First-principles data

With r²SCAN, we obtain for Hg4CaF12 (#139) a states at the Fermi level per eV per atom of its element (Ca 3d) of 0.004, a states at the Fermi level per eV per atom of its element (Hg 5d) of 0.46 and a states at the Fermi level per eV per atom of its element (F 2p) of 0.28.
Calculations on Co5Th (#191) with r²SCAN with spin–orbit coupling yield a magnetic anisotropy constant of 4.19 MJ/m³, a magnetic anisotropy energy of 0.44 meV per magnetic atom, a magnetic anisotropy field of 11 T, a magnetic hardness parameter of 2.39, a bound on the energy product of 183 kJ/m³ and a spin magnetisation of 0.96 T. In experiments on it, the magnetic anisotropy constant is 2.6 MJ/m³ (298 K) and the saturation moment per atom is 0.783 μB (0 K).
With r²SCAN+rVV10, we obtain for Fm-3m Pd(100) on R-3c Al6Ge5(11-20) a shortest distance across of 2.41 Å and an interface dipole of 0.455 eV.
With r²SCAN, we obtain for NaB3H8 (#31) a powder d of 0.36 pm/V, a largest d with pump and harmonic polarised alike of 0.57 pm/V and a Miller ratio of 0.072 pm/V.
With r²SCAN+rVV10 with HSE06 band edges, we obtain for a ScB2 (10-11) (P6/mmm) contact to CaS (100) (Fm-3m) (remark: this method failed a lab check: a barrier's change between two metals on one substrate) an electron barrier of 0.269 eV and a hole barrier of 3.13 eV.
Calculations on Al2RhLi (#225) with r²SCAN yield an absorption of a small sphere in water (400 to 700 nm) of 33 μm²/μm³ and an absorption of a small sphere in water (700 to 1350 nm) of 2.3 μm²/μm³.
With HSE06, we obtain for MnPt2 (Immm) (remark: not the ground state) a density of states within about 0.2 eV of the Fermi level of 0.475 states/eV per atom, a spin polarisation near the Fermi level of -15.93 % and a largest spin moment on one atom of 4.378 μB.
With GGA-PBEsol, we obtain for Ag2RbCsBrCl3 (#8) a lowest optical phonon at the zone centre (negative if imaginary) of 30.08 cm⁻¹, a mean electronic relative permittivity of 3.361 and a long-wavelength refractive index (mean over directions) of 1.833.
With r²SCAN, we obtain for Al6Zn2Sr (#123) a states at the Fermi level of 0.43 per eV per atom.
Calculations on ZrI3 (#59) with r²SCAN+rVV10 yield a magnetic moment of 0.0 μB/atom.
With GGA-PBEsol, we obtain for CoPtNi2 (P4/mmm) an elastic constant C13 of 190.2 GPa, an elastic constant C33 of 329.6 GPa, an elastic constant C44 of 151.4 GPa, a largest spin moment on one atom of 1.778 μB, a magnetocrystalline anisotropy (positive for an easy axis) of -0.423 meV/atom and a magnetocrystalline anisotropy per volume (positive for an easy axis) of -5.799 MJ/m³.
With r²SCAN+rVV10, we obtain for the (010) surface of Na2MgTe2 (Ibam) a surface ionization energy of 5.1 eV.
Calculations on CoY (#63) (uniaxial strain ∥ [100]: -3%) with WC yield a volume of 19 Å³/atom.
Calculations on SrSnF6 (R-3) with r²SCAN shifted to the HSE06 gap yield an onset of direct absorption at 1 per μm of 7.69 eV, a calculated onset above band gap of 0.09 eV, an onset of direct absorption at 10 per μm of 8.34 eV, a direct absorption at 589 nm of 0.00 per μm and an efficiency of an ideal solar cell 0.5 μm thick by direct absorption of 0.0 %.
With HSE06, we obtain for AlLa3S6 (#146) a volume of 25 Å³/atom.
With r²SCAN, we obtain for the point defect V_Cu[0] in Al3Cu2Ir (#123) (24-site supercell) a mean outward shift of the defect site's first shell of neighbours of -0.034 Å and a largest shift of a host atom of 0.078 Å.
Calculations on FrPtS2O8 (#2) with r²SCAN yield an electrons per atom (filled shells, Pt 5d) of 8.0, a band centre from the valence band top (filled shells, Pt 5d) of -1.99 eV, an electrons per atom (filled shells, S 3p) of 1.3, a band centre from the valence band top (filled shells, S 3p) of -6.58 eV, an electrons per atom (filled shells, O 2p) of 4.8 and a band centre from the valence band top (filled shells, O 2p) of -3.52 eV.
With r²SCAN+rVV10, we obtain for C10H14BrN3O2 (Cc) a field gradient Vzz (Br) of -5.94 ×10²¹ V/m², a field gradient's asymmetry (Br) of 0.53, a quadrupole coupling size (Br) of 44.3 MHz and a highest NQR line (Br) of 23.2 MHz.
Calculations on Sn2InS4 (#65) with r²SCAN yield a nearest neighbours (In–S) of 2.65 Å and a nearest neighbours (Sn–S) of 2.74 Å.
With r²SCAN with HSE06 band edges, we obtain for Si on B's site in NaBS2 (R-3c) a transition level above valence band (+1/0) of 1.86 eV, a transition level below conduction band (+1/0) of 1.64 eV, a transition level above valence band (0/-1) of 2.20 eV and a transition level below conduction band (0/-1) of 1.30 eV.
Calculations on PdGe on top of AlAs (001) with r²SCAN yield an interface energy of 0.85 J/m².
Calculations on a film of Nb3Te4 (10-10) (P6_3/m) on InSb (110) (F-43m) with r²SCAN+rVV10 yield a shortest distance across of 2.84 Å and an interface dipole of -0.642 eV.
With r²SCAN, we obtain for Sc2HfZn8 (C2/m) a nearest neighbours (Zn–Zn) of 2.28 Å, a nearest neighbours (Hf–Zn) of 2.78 Å and a nearest neighbours (Sc–Zn) of 2.78 Å.
Calculations on Zr2InFeAsO5 (#14) (double counting: following, bands: r2scan, kelvin: 600) with r²SCAN+DMFT at 600 K yield a magnetic ions' share of the states at the poorer edge of the gap by DMFT, taken as 0 if there is no gap or a wide band sets it of 0.00 %.